Task: estimate the GGA-PBEsol result for RhMnHfGe (F$\bar{4}$3m).
Answer: heat of formation -0.5 eV atom⁻¹

Task: estimate the r²SCAN result for Sn$_3$ZnBa$_2$ (Fmmm).
Answer: tin 5p occupation number per atom 3.5 and mean energy of the filled tin 5p states measured from the Fermi level -2.43 eV